{"formula": "Na₂Sr₂TeO₆", "sg": "No. 12", "xc": "r2SCAN meta-GGA", "Bader volume averaged over Na sites [Å^3]": 9.8, "Bader volume averaged over Sr sites [Å^3]": 17.9, "Bader volume averaged over Te sites [Å^3]": 8.8, "Bader volume averaged over O sites [Å^3]": 18.5}
{"formula": "argyrodite-type Ag₇TaS₆", "sg": "No. 7", "xc": "r2SCAN meta-GGA", "valence-band separation Ev1 − Ev2 [eV]": 0.00}
{"formula": "RhPd4Pt4", "sg": "I4/mmm", "xc": "r2SCAN meta-GGA", "reflectance at 450 nm [%]": 69, "reflectance at 550 nm [%]": 74, "reflectance at 633 nm [%]": 76, "reflectance at 650 nm [%]": 77}
{"formula": "BaCaVF7", "sg": "P21/c", "xc": "r2SCAN+U", "energy above hull (E_hull) [meV per atom]": 30, "volumetric mass density [g/cc]": 4.20}
{"formula": "kappa-phase Hf₉Mo₄Co", "xc": "r2SCAN meta-GGA", "cell volume per atom [Å³ per atom]": 19}
{"formula": "PtU₂S₄", "sg": "No. 43", "xc": "r2SCAN meta-GGA", "total magnetic moment per atom [μB/atom]": 0.6}
{"formula": "C", "sg": "Fd-3m", "case": "Al on C's site next to Mg on C's site", "xc": "r2SCAN meta-GGA", "E_bind for Al_C⁰ + Mg_C⁺ → (Al_C–Mg_C)⁺ (energy released on pairing) [eV]": 3.61, "E_bind for Al_C⁻ + Mg_C⁺ → (Al_C–Mg_C)⁰ (energy released on pairing) [eV]": 3.85, "E_bind for Al_C⁻ + Mg_C⁰ → (Al_C–Mg_C)⁻ (energy released on pairing) [eV]": 3.58}
{"formula": "PdAuTe4", "sg": "C2/m", "xc": "r2SCAN+rVV10", "density of states at the Fermi energy including spin-orbit interaction [per eV per atom]": 0.42}
{"formula": "Mg₁₆MnAl₁₂", "sg": "No. 8", "xc": "r2SCAN meta-GGA", "Al–Al nearest-neighbor distance [Å]": 2.63, "nearest-neighbour bond length d(Mn–Al) [Å]": 2.72, "nearest-neighbour bond length d(Mg–Al) [Å]": 2.82, "nearest-neighbour bond length d(Mg–Mn) [Å]": 2.93, "Mg–Mg nearest-neighbor distance [Å]": 2.99}
{"formula": "delafossite CuTaN2", "sg": "R-3m", "xc": "r2SCAN with spin–orbit coupling", "magnitude of the valence-band spin splitting [meV]": 0.00, "coefficient α of the SOC-induced valence-band spin splitting [eV Å]": 0.00, "CB spin splitting [meV]": 0.00, "spin-splitting parameter α of the conduction band [eV Å]": 0.00}
{"formula": "La₄Cu₃Al", "sg": "No. 25", "xc": "r2SCAN meta-GGA", "main component Vzz of the EFG tensor at Al [×10²¹ V/m²]": 2.04, "Al-site field-gradient asymmetry parameter": 0.11, "modulus of the aluminum nuclear quadrupole coupling e²Qq/h [MHz]": 7.22, "Al NQR frequency ν_NQR (highest line) [MHz]": 2.16}
{"formula": "Au2InSnBi", "sg": "C2/m", "xc": "r2SCAN+rVV10", "interband ε2 at 0.5 eV": 108, "interband ε2 at 0.75 eV": 67, "interband ε2 at 1 eV": 49, "interband ε2 at 1.25 eV": 41, "interband ε2 at 1.5 eV": 36, "interband ε2 at 2 eV": 24}
{"formula": "NaPrSe₂", "sg": "No. 166", "case": "nitrogen interstitial", "xc": "r2SCAN+rVV10", "remark": "4f moments left out", "interstitial nitrogen binding energy [eV]": -2.35, "V(host + one N atom) − V(host) [Å^3]": 7.2, "Δμ_tot of the cell upon incorporation of a single N atom [μB]": 1}
{"formula": "Cs₃CeBi₂Se₆", "sg": "No. 12", "xc": "r2SCAN+rVV10", "formation energy per atom [eV/atom]": -1.3}
{"formula": "Y2IrAu", "sg": "Fm-3m", "xc": "r2SCAN meta-GGA", "density of states at the Fermi level [per eV per atom]": 0.51}
{"formula": "Ca2AgIn5", "sg": "Cmcm", "xc": "r2SCAN meta-GGA", "spectral extent of optical hyperbolicity [eV]": 0.00, "absorptive part ε2 of the interband dielectric function averaged from 800 to 2500 nm": 43}
{"formula": "AgSn₂TeSe₂", "sg": "No. 36", "xc": "r2SCAN+rVV10", "tellurium 5s band centre (filled states only, Fermi level at zero) [eV]": -11.15, "occupation n_5p per Te atom": 4.4, "tellurium 5p band centre (filled states only, Fermi level at zero) [eV]": -2.56, "occupation n_4p per Se atom": 4.5, "selenium 4p band centre (filled states only, Fermi level at zero) [eV]": -2.91}
{"formula": "MgI₂/SnS₂ bilayer", "xc": "r2SCAN+rVV10 with HSE06 band edges", "conduction band offset ΔEc (positive if lower in SnS₂) [eV]": 2.42}
{"formula": "FrAtBrCl", "sg": "No. 160", "xc": "r2SCAN meta-GGA", "one-third of the trace of the high-frequency dielectric tensor": 3.426, "static refractive index n(0) averaged over directions": 1.851, "extraordinary minus ordinary refractive index": 0.439}
{"formula": "K₃CmAs₂S₈", "sg": "No. 15", "xc": "r2SCAN+rVV10", "computed minimum direct energy gap [eV]": 2.11}
{"formula": "La₂AgZn₄In₃", "sg": "No. 115", "xc": "r2SCAN meta-GGA", "nearest-neighbour bond length d(Zn–In) [Å]": 2.59, "nearest-neighbour bond length d(Ag–Zn) [Å]": 2.68, "nearest-neighbour bond length d(La–In) [Å]": 3.42}
{"formula": "amorphous O₀.₆₆₆₇Hf₀.₃₃₃₃", "case": "iron on the hafnium site", "xc": "HSE06 hybrid DFT", "remark": "this method missed its lab check; a learned potential made the glass", "σ of the vertical level E − EV over sites, q = 0 → -1 [eV]": 0.34, "σ of the vertical level E − EV over sites, q = -1 → 0 [eV]": 0.20, "σ of the vertical level E − EV over sites, q = -1 → -2 [eV]": 0.22, "σ of the vertical level E − EV over sites, q = -2 → -1 [eV]": 0.30, "σ of the vertical level E − EV over sites, q = -3 → -2 [eV]": 0.32}
{"formula": "(001) AgAl₃As₂Te₂ surface", "sg": "No. 115", "case": "top layer half a plane of Ag, then Te, from the bulk band edges", "xc": "HSE06 hybrid DFT", "surface IP [eV]": 4.7}
{"formula": "Pd2CuSn4", "sg": "R-3m", "case": "+1.6% biaxial strain in the (10-10) plane, other dimensions held", "xc": "r2SCAN meta-GGA", "frequency of the lowest Γ-point optical mode (negative values denote imaginary frequencies) [cm^-1]": 46.25}